DFT results

When a (101)-oriented surface of HfZnAl2 (No. 123) is calculated with DFT-r2SCAN, the vacuum work function is 4.06 eV.
We ran DFT-r2SCAN on a (110)-oriented surface of YCu4In (No. 216) (2 Cu termination above YCu2In) and found that its vacuum work function is 4.32 eV.
We ran DFT-r2SCAN on a (221)-oriented surface of HfRh (No. 221) and found that its vacuum work function is 3.67 eV.
When a (103)-oriented surface of Tm2BiO2 (No. 139) is calculated with DFT-r2SCAN, the vacuum work function is 3.64 eV.